Simulation summary

Q: What does TM give for CuSn (P6/mmm)?
A: The volume of the unit cell (Z = 3) is 110.9 Å³ and the volume per atom is 18.48 Å³.

Q: What does vdW-DF-cx give for A15 Mo3Al?
A: The volume of the unit cell (Z = 2) is 119.8 Å³ and the volume per atom is 14.98 Å³.

Q: What does r²SCAN give for PbNiF6 (R-3)?
A: The volume of the unit cell (hexagonal axes, 24 atoms) is 320.6 Å³ and the volume per atom is 13.36 Å³.

Q: What does HSE give for TiMo2NbC2 (Pm)?
A: The volume of the unit cell (6 atoms) is 76.23 Å³.

Task: estimate the r2SCAN+rVV10 result for C4H6CaN6O8P2 (P21/c).
Answer: volume of the unit cell 602.6 Å³ and number of formula units Z 2

Q: What does rev-vdW-DF2 give for PbBr2 (Cmce)?
A: The volume of the unit cell is 434.3 Å³ and the number of formula units Z is 4.

Q: What does HSE give for TiO2 (Pbcn)?
A: The volume of the unit cell (Z = 16) is 492.0 Å³.

Q: What does HSE give for MgBe3S4 (P3m1)?
A: The volume of the unit cell is 124.7 Å³ and the number of atoms in the cell is 8.

Task: estimate the HSE result for CsIO3 (R3m).
Answer: volume of the unit cell (hexagonal axes, Z = 3) 320.0 Å³

Q: What does HISS give for Ti5MoN6 (P-3m1)?
A: The volume of the unit cell (12 atoms) is 111.5 Å³.

Task: estimate the GGA-PBEsol result for Ag6InGa (P4/mmm).
Answer: volume of the unit cell 135.2 Å³ and number of atoms in the cell 8

Q: What does r²SCAN give for Rh2ZnTe (P4/nmm)?
A: The volume of the unit cell is 156.0 Å³ and the number of atoms in the cell is 8.

Q: What does PBE+U give for Gd4Ni3C5 (C2/m)?
A: The volume of the unit cell (24 atoms) is 366.0 Å³.

Q: What does GGA-PBE give for B11 ZrAg (P4/nmm)?
A: The volume of the unit cell is 81.16 Å³ and the number of formula units Z is 2.

Q: What does GGA-PBEsol give for SnGeSi2O8 (C2)?
A: The volume of the unit cell is 368.4 Å³ and the number of atoms in the cell is 24.

Q: What does r2SCAN+rVV10 give for TlCrS2 (P-3m1)?
A: The volume of the unit cell is 82.04 Å³ and the number of atoms in the cell is 4.

Task: estimate the GGA-PBEsol result for MnCoPtAl (F-43m).
Answer: volume of the unit cell (Z = 4) 206.5 Å³

Task: estimate the MS0 result for AuBGeS4 (I-4).
Answer: volume of the unit cell 272.7 Å³ and number of formula units Z 2

Task: estimate the rev-vdW-DF2 result for MoReSe4 (R3m).
Answer: volume of the unit cell (hexagonal axes) 366.7 Å³ and number of atoms in the cell 18

Q: What does r²SCAN give for La5In2 (Ibam)?
A: The volume of the unit cell is 944.2 Å³ and the number of formula units Z is 4.

Task: estimate the r²SCAN result for Na3PtO4 (P2/c).
Answer: volume of the unit cell 185.0 Å³ and number of formula units Z 2

Task: estimate the HSE result for V2CrIr9 (P4/mmm).
Answer: volume of the unit cell (Z = 1) 164.3 Å³

Task: estimate the r²SCAN result for CdZn4O5 (I-4m2).
Answer: volume of the unit cell 253.6 Å³ and number of atoms in the cell 20

Q: What does r²SCAN give for Na3TaO4 (P4122)?
A: The volume of the unit cell is 384.6 Å³, the number of atoms in the cell is 32 and the volume per atom is 12.02 Å³.